Sr3CaS4 (Cmmm) was studied in r2SCAN+rVV10, where its √⟨u_a²⟩ of Sr at 298 K equals 0.088 angstrom, its square root of the b-axis mean-square displacement of Sr at 298 K equals 0.088 angstrom, its rms displacement of Sr along c at 298 K equals 0.087 angstrom, its √⟨u_a²⟩ of Ca at 298 K equals 0.094 angstrom, its square root of the b-axis mean-square displacement of Ca at 298 K equals 0.094 angstrom and its rms displacement of Ca along c at 298 K equals 0.096 angstrom.

Cu2CdGeS2Se2 (Fmm2) was studied in DFT (PBEsol) (remark: without LO-TO splitting), where its highest Γ-point phonon frequency equals 334 cm-1.

Within DFT (r2SCAN), Na2ScInSe4 (P2/m) is found to have a calculated band-gap energy of 1.09 eV.

Within HSE12s, PuB12 (Fm-3m) (+1% uniaxial strain along [001]) is found to have a net magnetization of 0.35 μB per atom.

Within DFT (r2SCAN), Rb4KCu3F12 (I4/mmm) is found to have a largest sphere-integrated spin magnetisation of 1.10 Bohr magnetons.

In2AlBN4 (Amm2) was studied in PET-OMAD-S (machine-learned potential) (remark: without LO-TO splitting), where its highest Γ-point phonon frequency equals 811 cm-1.

Ga on Sn's site in 2H-SnS2 (P-3m1) (in the growth that favours it most) was studied in r2SCAN+rVV10 with HSE06 band edges, where its formation energy at the VBM for charge state +3 equals -1.12 eV, its formation energy at the VBM for charge state +2 equals -0.51 eV and its formation energy at the VBM for charge state -1 equals 2.14 eV.

CsNaIn2Bi2 (P-3m1) was studied in r2SCAN+rVV10, where its calculated band-gap energy (incl. SOC) equals 0.00 eV.